Calculated properties

With HSE06 hybrid DFT, we obtain for trigonal MgRu2O6 (P-31m) a calculated energy gap of 1.98 eV.
With r2SCAN meta-GGA, we obtain for orthorhombic Mo3Fe (Cmmm) a calculated energy gap of 0.00 eV.
Calculations on monoclinic OsHCl6 (C2/m) (at a pressure of 2 GPa) with r2SCAN+rVV10 yield a calculated energy gap of 0.74 eV.
With HSE06 hybrid DFT, we obtain for cubic CdCoNiPb (F-43m) (lattice fixed to that of CdRhNiPb) a calculated energy gap of 0.00 eV.